Simulation summary

Heusler Cu2TiIn, (110) surface
functional: r²SCAN
surface energy: 1.54 J m-2

Be3GePN5 (#5), (21-1) surface
functional: r²SCAN
remark: may be polar
surface energy: 2.51 J m-2

NiIr7 (#225), (211) surface
functional: r²SCAN
surface energy: 2.90 J m-2

Ga5P2AsSb2 (Imm2), (100) surface, 8.1 Å film
functional: WC
remark: doubtful: it includes the strain energy of another functional's geometry
surface energy: 0.64 J m-2

Ba11Sr4PdO16 (#139), (100) surface
functional: PBEsol
surface energy: 0.37 J m-2

YbAl2Si2 (#164), (11-20) surface, 4.1-Å-thick slab
functional: PBEsol
surface energy: 1.15 J m-2

Rb3Hg2Cl2F5 (#139), (001) surface
functional: r²SCAN
surface energy: 0.08 J m-2

V4Fe4Ir5 (#87), (100) surface, 4.7-Å-thick slab
functional: PBEsol
remark: doubtful
surface energy: 3.42 J m-2

SnTaNbO6 (Cm), (010) surface, 3.8 Å film
functional: PBEsol
surface energy: 0.48 J m-2

BaCo2P2 (#139), (103) surface
functional: r²SCAN
surface energy: 0.93 J m-2

CsZnInP2 (#12), (110) surface, 11.9-Å-thick slab
functional: r²SCAN+D3(BJ)-ATM
surface energy: 0.60 J m-2

Ni6Ge2Si (P-62m), (10-10) surface, 11.1 Å film
functional: MACE-MPA-0 (machine-learned potential)
surface energy: 1.76 J m-2

Bi3In3Se8 (#166), (11-20) surface
functional: r²SCAN+rVV10
surface energy: 0.35 J m-2

Nb3CrMn2AlSi2 (#38), (102) surface
functional: r²SCAN
surface energy: 2.08 J m-2

ScPtAl (#62), (001) surface
functional: r²SCAN
surface energy: 1.72 J m-2

MnNi2 (#141), (001) surface, 5.4-Å-thick slab
functional: LDA
remark: doubtful: it includes the strain energy of another functional's geometry
surface energy: 2.71 J m-2